HSE06 hybrid DFT gives Sc substituting for Al in τ-MnAl (P4/mmm) (1 in 16) a mean density of states in a window of roughly ±0.4 eV centred on E_F of 0.428 states/eV per atom, a spin polarization around the Fermi energy of -42.52 %, a net μ_spin per cell of 58.93 μ_B and a maximum spin magnetic moment on a single atom of 4.020 μ_B.